First-principles data

r2SCAN meta-GGA gives SrZn2Al (Pnma, No. 62) a mean Bader basin volume V_Bader of Sr of 21.1 Å³, a mean Bader basin volume V_Bader of Zn of 22.9 Å³ and a mean Bader basin volume V_Bader of Al of 22.3 Å³.

r2SCAN meta-GGA gives the (100) surface of RbMoPO5Cl (P4/nmm) (9.7 Å film) an avg. NN distance r_NN of 1.813 angstrom, a slab thickness d between the centres of the outermost atoms of 8.931 angstrom and a shortest nearest-neighbor distance of 1.478 angstrom.

r2SCAN with HSE06 band edges predicts that interstitial S in Cd2ZnS3 (Imm2) has a (1+/2+) double donor level above the valence band of 0.19 eV, a (1+/2+) double donor level below the conduction band of 2.18 eV, a (0/1+) donor level above the valence band of 0.48 eV and a (0/1+) donor level below the conduction band of 1.88 eV.

r2SCAN+rVV10 gives Ca6ZrSe8 (Fm-3m, No. 225) (at 300 K) a 3rd-order/2nd-order force ratio in percent for thermal displacements with classical statistics of 18, a percentage contribution of four-phonon processes to the scattering of heat-carrying phonons of 7 and an off-diagonal contribution to lattice thermal conductivity in percent of 7.

DFT (PBEsol) predicts that a sheet of HfTeSe4 has an E_vac − E_VBM of 5.62 eV.

r2SCAN meta-GGA predicts that LaY7O12 (C2/c, No. 15) has an average linear CTE at 100 K of 2.1 ×10⁻⁶ K⁻¹, an average linear CTE at 200 K of 5.2 ×10⁻⁶ K⁻¹, an average linear CTE at 300 K of 6.6 ×10⁻⁶ K⁻¹, an average linear CTE at 400 K of 7.3 ×10⁻⁶ K⁻¹, an average linear CTE at 500 K of 7.6 ×10⁻⁶ K⁻¹ and an average linear CTE at 700 K of 7.9 ×10⁻⁶ K⁻¹.

r2SCAN+rVV10 gives Ba3Ge2As4 (C2/c, No. 15) a conduction-band effective mass along b of 0.30 m_e, an effective electron mass at 11° to the a direction of 0.37 m_e and a m_e* at 11° from the ab-plane normal of 3.4 m_e.

r2SCAN + spin-orbit coupling predicts that Fr2LiLuCl6 (Fm-3m) has a spin splitting ΔE_VB of 0.00 meV, a valence-band spin-splitting coefficient α of 0.00 eV Å, a split-off gap in the conduction band of 0.19 eV, a spin splitting Δ_CB of 0.00 meV and a spin-splitting parameter α of the conduction band of 0.00 eV Å.

r2SCAN meta-GGA gives RbIO2F2 (Pca2_1, No. 29) a refractive index for polarisation parallel to the a-axis of 1.619, a refractive index for polarisation parallel to the b-axis of 1.566 and an index of refraction for c-polarized light of 1.611.

r2SCAN+rVV10 gives Zr5Ge3(10-10) covered by In(101) a work of separation (WoS) of 2.59 J/m², a shortest film–substrate distance of 2.73 angstrom and a junction contact potential of 0.379 eV.

r2SCAN meta-GGA predicts that a random alloy of Zn0.25Cu0.75WO4 (P2/c) (remark: The cell didn't keep the structure that is given, since the atoms of one kind of site moved 0.11 Å together and it was strained by 6%, so its values are those of a distorted form) has an E_f of -1.88 eV atom⁻¹.

HSEsol predicts that KScRu2O6(100) (Imm2, No. 44) (5.6 Å film) has a calculated band gap of 1.44 eV.

r2SCAN with HSE06's shift gives non-crystalline Zr0.88Ti0.12O2 (remark: a learned potential made the glass) a calculated optical gap E_opt from Tauc extrapolation of 4.465 eV and an index of refraction (n) for 633 nm light of 2.218.

r2SCAN meta-GGA predicts that La2ZnHfO6 (R-3, No. 148) has a minimum optical phonon frequency ω_min at the Γ point (imaginary modes negative) of -45.15 cm⁻¹, a mean clamped-ion dielectric constant of 4.622, a direction-averaged n(0) of 2.150 and a double refraction (n_e − n_o) of -0.107.

r2SCAN meta-GGA gives Ca5Mg2 (R-3m, No. 166) a lightness (L*) of 87, a CIELAB a* of -2, a b* (CIELAB color) of 11 and a CIE 1976 a,b chroma of 11.

Ziman's formula (on r2SCAN's electron-phonon coupling, with PBEsol's spin-orbit correction) gives WMo2Tc3Al (P4/mmm, No. 123) (spin-orbit: if heavy) a temperature coefficient of the phonon-limited resistivity at 300 K (r2SCAN, with any spin-orbit correction) of 0.378 % per K.

r2SCAN + spin-orbit coupling gives holes in In2P2O7 (P21/c) (remark: The holes are so heavy that they may hop rather than move in bands, which the calculation assumes) a Seebeck coefficient at 600 K and a carrier concentration of 1e+18 cm⁻³ of 771 uV/K, a Seebeck coefficient at 600 K and a carrier concentration of 1e+19 cm⁻³ of 572 uV/K, a Seebeck coefficient at 600 K and a carrier concentration of 1e+20 cm⁻³ of 374 uV/K and a Seebeck coefficient at 600 K and a carrier concentration of 1e+21 cm⁻³ of 178 uV/K.

SevenNet-l3i5+D3(BJ) (machine-learned potential) predicts that a sheet of SiTe (Cmc2_1, No. 36) (1 layer) (remark: doubtful) has a cleaving energy of 0.34 J/m².

DFT (PBEsol) predicts that Mn4HgO5 (I4/m, No. 87) has a R at 589 nm of 19.86 %, an optical constant n at 589 nm of 2.141, a k at 589 nm of 0.905, an optical constant n at 193 nm of 1.860 and a k at 193 nm of 1.371.

r2SCAN meta-GGA predicts that Ni14CuAs (Amm2) has a nickel 3d density of states at the Fermi energy per eV per nickel atom of 1.13, a copper 3d density of states at the Fermi energy per eV per copper atom of 0.18, an arsenic 4s density of states at the Fermi energy per eV per arsenic atom of 0.071 and an arsenic 4p density of states at the Fermi energy per eV per arsenic atom of 0.31.

r2SCAN meta-GGA gives Ni3In2Se2 (R-3m, No. 166) (at 8 GPa) a minimum optical phonon frequency ω_min at the Γ point (imaginary modes negative) of 88.70 cm⁻¹.

r2SCAN+rVV10 predicts that Rb3SmTb2S6 (C2/m) (remark: 4f levels left out) has an energy above the hull (EAH) of 1 meV/atom and a volumetric mass density of 4.62 g/cm3.

r2SCAN meta-GGA predicts that LaInPO (R-3m) has a mean phonon frequency ⟨ω⟩ for La atoms of 132 cm⁻¹, a mean phonon frequency ⟨ω⟩ for In atoms of 116 cm⁻¹, a mean phonon frequency ⟨ω⟩ for P atoms of 261 cm⁻¹ and a mean phonon frequency ⟨ω⟩ for O atoms of 336 cm⁻¹.

r2SCAN meta-GGA predicts that Dy3Se4 (I-43d, No. 220) has a ratio of absorption cross-section to particle volume for a small sphere suspended in water at wavelengths of 400 to 700 nm of 4.8 μm²/μm³ and a ratio of absorption cross-section to particle volume for a small sphere suspended in water at wavelengths of 700 to 1350 nm of 11 μm²/μm³.